With DFT (r2SCAN), we obtain for the (001) tetragonal CaPd2Ge2 surface (No. 139) (Ca-terminated, with Ge beneath and, on the other side, Ge-terminated, with 2 Pd beneath) a mean surface excess energy per unit area of 1.07 J/m2 and a mean direction-averaged surface stress (tensile positive) of 0.1 N/m.